Calculated properties

We ran r2SCAN on strontium gold germanide (SrAu4Ge3) (No. 123) and found that its ρλ along the worst axis is 22.8 ×10⁻¹⁶ Ω m².

We ran r2SCAN on CaPdZn3 intermetallic (No. 63) and found that its ρλ along the worst axis is 18.2 ×10⁻¹⁶ Ω m².

When YRhPtAu intermetallic (No. 47) is calculated with r2SCAN, the ρλ along the worst axis is 15.6 ×10⁻¹⁶ Ω m².

When Zr4PtAu3 intermetallic (No. 8) is calculated with r2SCAN, the ρλ along the worst axis is 25.1 ×10⁻¹⁶ Ω m² and the transport spin polarization is -1 %.

When cobalt aluminum germanide (Co4AlGe) (No. 26) is calculated with r2SCAN, the ρλ along the worst axis is 27.9 ×10⁻¹⁶ Ω m² and the transport spin polarization is 62 %.

When Zr2CuIn3 intermetallic (No. 8) is calculated with r2SCAN, the ρλ along the worst axis is 59.2 ×10⁻¹⁶ Ω m².

When LaPd2Zn5 intermetallic (No. 71) is calculated with r2SCAN, the ρλ along the worst axis is 19.1 ×10⁻¹⁶ Ω m².

When hafnium zinc germanide (HfZn2Ge2) (No. 63) is calculated with r2SCAN, the ρλ along the worst axis is 30.7 ×10⁻¹⁶ Ω m².

We ran r2SCAN on Sc5Au3 (P63/mcm) and found that its ρλ along the worst axis is 25.1 ×10⁻¹⁶ Ω m².

We ran r2SCAN on CaRhZn4 (Pmma) and found that its ρλ along the worst axis is 29.0 ×10⁻¹⁶ Ω m².

We ran r2SCAN on BaNi5Si2 (Immm) and found that its ρλ along the worst axis is 18.5 ×10⁻¹⁶ Ω m².

When Ca4PtAu (C2/c) is calculated with r2SCAN, the ρλ along the worst axis is 33.8 ×10⁻¹⁶ Ω m².

We ran r2SCAN on Hf4Cu2S (C2/m) and found that its ρλ along the worst axis is 29.0 ×10⁻¹⁶ Ω m².

We ran r2SCAN on Y2MgPd3 intermetallic (No. 164) and found that its ρλ along the worst axis is 15.1 ×10⁻¹⁶ Ω m².

When Ag5Au2Bi (Immm) is calculated with r2SCAN, the ρλ along the worst axis is 13.3 ×10⁻¹⁶ Ω m².

When Ag3Zn2In intermetallic (No. 59) is calculated with r2SCAN, the ρλ along the worst axis is 12.9 ×10⁻¹⁶ Ω m².

When MgCuIn2 intermetallic (No. 99) is calculated with r2SCAN, the ρλ along the worst axis is 9.03 ×10⁻¹⁶ Ω m².

We ran r2SCAN on iridium zinc tin germanide (Ir4Zn2SnGe) (No. 123) and found that its ρλ along the worst axis is 14.5 ×10⁻¹⁶ Ω m².

We ran r2SCAN on Fe2MnGa (P4/mmm) and found that its ρλ along the worst axis is 16.3 ×10⁻¹⁶ Ω m² and its transport spin polarization is 13 %.

We ran r2SCAN on CoNiCu intermetallic (No. 156) and found that its ρλ along the worst axis is 30.3 ×10⁻¹⁶ Ω m².

When calcium palladium nitride (CaPdN) (No. 131) is calculated with r2SCAN, the ρλ along the worst axis is 236 ×10⁻¹⁶ Ω m².

When calcium yttrium sulfide (CaYS2) (No. 194) is calculated with r2SCAN, the ρλ along the worst axis is 20.2 ×10⁻¹⁶ Ω m².

When Fe2NbIn (P4/mmm) is calculated with r2SCAN, the ρλ along the worst axis is 26.9 ×10⁻¹⁶ Ω m².

We ran r2SCAN on yttrium nickel aluminum silicide (Y2Ni3AlSi4) (No. 115) and found that its ρλ along the worst axis is 37.3 ×10⁻¹⁶ Ω m².

We ran r2SCAN on La2Ir2In3 (C2/m) and found that its ρλ along the worst axis is 27.8 ×10⁻¹⁶ Ω m².

When Mg5CuIn4 (P4/mmm) is calculated with r2SCAN, the ρλ along the worst axis is 11.2 ×10⁻¹⁶ Ω m².

We ran r2SCAN on La2ScNiRh2Sn3 (No. 38) and found that its ρλ along the worst axis is 28.9 ×10⁻¹⁶ Ω m².

When Co2Pt intermetallic (No. 62) is calculated with r2SCAN, the ρλ along the worst axis is 12.3 ×10⁻¹⁶ Ω m² and the transport spin polarization is 45 %.

When La2Pd2Al3 intermetallic (No. 12) is calculated with r2SCAN, the ρλ along the worst axis is 20.7 ×10⁻¹⁶ Ω m².

We ran r2SCAN on thulium nickel germanide (TmNiGe3) (No. 65) and found that its ρλ along the worst axis is 51.6 ×10⁻¹⁶ Ω m².

When zirconium ruthenium boride (ZrRuB4) (No. 65) is calculated with r2SCAN, the ρλ along the worst axis is 19.1 ×10⁻¹⁶ Ω m².

When Y2MgCo2 intermetallic (No. 15) is calculated with r2SCAN, the ρλ along the worst axis is 79.6 ×10⁻¹⁶ Ω m².